DFT results

[r²SCAN] Rh14CuZn in P4/mmm: mean Bader basin volume V_Bader of Rh = 14.1 Å³, mean Bader basin volume V_Bader of Cu = 10.6 Å³, mean Bader basin volume V_Bader of Zn = 10.3 Å³
[r²SCAN] Ga2Ir2Mg in No. 127: mean Bader basin volume V_Bader of Mg = 6.3 Å³, mean Bader basin volume V_Bader of Ir = 22.7 Å³, mean Bader basin volume V_Bader of Ga = 12.3 Å³
[r²SCAN] In5Zn in No. 12: mean Bader basin volume V_Bader of Zn = 19.4 Å³, mean Bader basin volume V_Bader of In = 25.5 Å³
[r²SCAN] Co4Sr3Ge4 in No. 217: mean Bader basin volume V_Bader of Sr = 18.3 Å³, mean Bader basin volume V_Bader of Co = 15.0 Å³, mean Bader basin volume V_Bader of Ge = 23.9 Å³